Computed values

| formula | space group | case | functional | mean nearest-neighbor Co–O bond distance [Å] | mean nearest-neighbor Mg–O bond distance [Å] |
|---|---|---|---|---|---|
| CaCo0.25Mg0.75Si2O6 | #15 | substitutionally disordered alloy | r²SCAN+U | 2.10 | 2.08 |